{"formula": "InRe4C14O14I3", "sg": "C2/c", "xc": "r2SCAN+rVV10", "conventional cell volume (Z = 4) [Å³]": 2625}
{"formula": "orthorhombic Hf-Ta-Sn compound Hf₂TaSn", "sg": "Ama2, #40", "xc": "DFT-PBEsol", "conventional cell volume [Å³]": 319.7, "number of atoms in the cell": 16, "volume per atom [Å³]": 19.98}
{"formula": "SrPb2Te3", "sg": "P-3m1", "xc": "vdW-DF2", "conventional cell volume [Å³]": 237.7, "number of formula units Z": 1}
{"formula": "ZrTiS4", "sg": "Pmmn", "xc": "DFT (LDA)", "remark": "doubtful: it relaxed to a cell whose proportions differ from the given one's by over 8%", "conventional cell volume [Å³]": 248.0, "number of formula units Z": 2}
{"formula": "tetragonal GdFe₂Ge₂ (gadolinium iron germanide)", "sg": "I4/mmm, #139", "xc": "DFT-PBE", "conventional cell volume (10 atoms) [Å³]": 163.4}
{"formula": "La3BiTe2", "sg": "Cmmm", "xc": "DFT (r2SCAN)", "conventional cell volume [Å³]": 843.1, "number of formula units Z": 4}
{"formula": "tetragonal Rh-Zn-Al compound Rh₄ZnAl₅", "sg": "P4/mmm, #123", "xc": "DFT (r2SCAN)", "conventional cell volume [Å³]": 134.9, "number of formula units Z": 1, "volume per atom [Å³]": 13.49}
{"formula": "monoclinic LiGe₂P₃", "sg": "Cc, #9", "xc": "optPBE-vdW", "conventional cell volume [Å³]": 503.5, "number of atoms in the cell": 24, "volume per atom [Å³]": 20.98}
{"formula": "cubic Li₂O (lithium oxide)", "sg": "Fm3̄m, #225", "xc": "PBEsol+D3(BJ)", "conventional cell volume [Å³]": 94.16, "number of atoms in the cell": 12, "volume per atom [Å³]": 7.847}
{"formula": "TaCu2", "sg": "I4/mmm", "xc": "PET-OMat-S (machine-learned potential)", "conventional cell volume (Z = 2) [Å³]": 84.08}
{"formula": "monoclinic Sc₄OsCl₄ (scandium osmium chloride)", "sg": "C2/c, #15", "xc": "DFT (r2SCAN)", "conventional cell volume (36 atoms) [Å³]": 790.8}
{"formula": "cubic Y-Hg compound YHg", "sg": "Pm3̄m, #221", "xc": "DFT-PBE", "conventional cell volume [Å³]": 51.76, "number of formula units Z": 1}
{"formula": "rhombohedral LiGdTe₂ (lithium gadolinium telluride)", "sg": "R3̄m, #166", "xc": "DFT (r2SCAN)", "conventional cell volume (hexagonal axes) [Å³]": 354.0, "number of atoms in the cell": 12, "volume per atom [Å³]": 29.50}
{"formula": "trigonal SnZn₃Se₃Te", "sg": "P3m1, #156", "xc": "DFT-PBEsol", "conventional cell volume [Å³]": 209.5, "number of formula units Z": 1, "volume per atom [Å³]": 26.19}
{"formula": "tetragonal V-Mn compound V₅Mn₃", "sg": "P4/mmm, #123", "xc": "PET-OMat-S (machine-learned potential)", "conventional cell volume (Z = 1) [Å³]": 97.71, "volume per atom [Å³]": 12.21}
{"formula": "rhombohedral LaCuO₃", "xc": "BEEF-vdW", "conventional cell volume (hexagonal axes, Z = 6) [Å³]": 361.4}
{"formula": "orthorhombic SnGeO₄", "sg": "Pnc2, #30", "xc": "DFT-PBEsol", "conventional cell volume (12 atoms) [Å³]": 127.2, "volume per atom [Å³]": 10.60}
{"formula": "BaSrAg4", "sg": "Immm", "xc": "PET-OMat-S (machine-learned potential)", "conventional cell volume [Å³]": 349.5, "number of formula units Z": 2}
{"formula": "Sr2CoWO6", "sg": "C2/m", "xc": "r2SCAN+U", "conventional cell volume (20 atoms) [Å³]": 250.0, "volume per atom [Å³]": 12.50}
{"formula": "rhombohedral Sc-V-Re compound Sc₂VRe₃", "sg": "R3̄m, #166", "xc": "DFT (r2SCAN)", "conventional cell volume (hexagonal axes, 18 atoms) [Å³]": 304.0}
{"formula": "hexagonal Hf₅BeGe₃ (hafnium beryllium germanide)", "sg": "P6₃/mcm, #193", "xc": "DFT (r2SCAN)", "conventional cell volume (18 atoms) [Å³]": 315.7}
{"formula": "In5Al3Sb8", "sg": "Cm", "xc": "hybrid DFT (HSE06)", "conventional cell volume (32 atoms) [Å³]": 1048, "volume per atom [Å³]": 32.76}
{"formula": "SnSi7C2", "sg": "Imm2", "xc": "PET-OMat-S (machine-learned potential)", "conventional cell volume (20 atoms) [Å³]": 317.1, "volume per atom [Å³]": 15.86}
{"formula": "Al2PAs", "sg": "Cm", "xc": "PET-OMat-S (machine-learned potential)", "conventional cell volume [Å³]": 531.5, "number of atoms in the cell": 24}
{"formula": "Zr3NiO", "sg": "Cmcm", "xc": "PET-OMAD-S (machine-learned potential)", "conventional cell volume [Å³]": 312.1, "number of formula units Z": 4}
{"formula": "orthorhombic Al₃GaP₃Sb", "sg": "Amm2, #38", "xc": "vdW-DF3-opt1", "conventional cell volume [Å³]": 358.7, "number of atoms in the cell": 16}
{"formula": "hexagonal InNiSe₂ (indium nickel selenide)", "sg": "P6̄m2, #187", "xc": "DFT (r2SCAN)", "conventional cell volume [Å³]": 87.35, "number of formula units Z": 1}
{"formula": "rhombohedral Cd₂SSe", "sg": "R3m, #160", "xc": "DFT-PBEsol", "conventional cell volume (hexagonal axes) [Å³]": 317.7, "number of formula units Z": 3}
{"formula": "tetragonal Sr₂ZrRuO₆ (strontium zirconium ruthenium oxide)", "sg": "I4/m, #87", "xc": "DFT (LDA)", "conventional cell volume [Å³]": 250.1, "number of atoms in the cell": 20}
{"formula": "NaLiFe2Te4", "sg": "I-42m", "xc": "r2SCAN+rVV10", "conventional cell volume [Å³]": 491.2, "number of formula units Z": 2}
{"formula": "WCo2", "sg": "Fd-3m", "xc": "MS0", "conventional cell volume [Å³]": 290.4, "number of atoms in the cell": 24, "volume per atom [Å³]": 12.10}
{"formula": "orthorhombic Sc₂InN₃ (scandium indium nitride)", "sg": "Pmmn, #59", "xc": "DFT (r2SCAN)", "conventional cell volume [Å³]": 141.6, "number of atoms in the cell": 12, "volume per atom [Å³]": 11.80}